TlUTeO6 in Imma, #74 by DFT (r2SCAN) → V_zz at the Tl nucleus -9.51 ×10²¹ V/m², Tl-site field-gradient asymmetry parameter 0.39, V_zz at the Te nucleus 13.7 ×10²¹ V/m², Te-site field-gradient asymmetry parameter 0.17
RbNaAl2Si2 in P4mm by DFT (r2SCAN) → cell volume per atom 25.1 Å3/atom
Ti6Fe5Ni in Cmmm, #65 by DFT (r2SCAN) → Ti 3d orbital occupancy per atom 2.9, barycentre of the filled part of the Ti 3d band referenced to the Fermi energy -2.19 eV, Fe 3d orbital occupancy per atom 6.9, barycentre of the filled part of the Fe 3d band referenced to the Fermi energy -1.94 eV, Ni 3d orbital occupancy per atom 8.7, barycentre of the filled part of the Ni 3d band referenced to the Fermi energy -2.87 eV
ScAl3N4 (010) [wurtzite (11-20)] with a trigonal SiO2 (10-10) overlayer by r2SCAN+rVV10 with HSE06 band edges → VBO (SiO2 − ScAl3N4) -2.77 eV, CBO (SiO2 − ScAl3N4) 0.0573 eV